Computed values

Task: estimate the r2SCAN+rVV10 result for Na3Y2TiTe6 (space group C2/m).
Answer: volume of the unit cell (24 atoms) 714.2 Å³